RbCuScF₆ (P312)
functional: SevenNet-l3i5 (machine-learned potential)
conventional cell volume (9 atoms): 160.6 Å³

K2BeSnTe4 (I-42m)
functional: r²SCAN
conventional cell volume: 522.9 Å³
number of atoms in the cell: 16
volume per atom: 32.68 Å³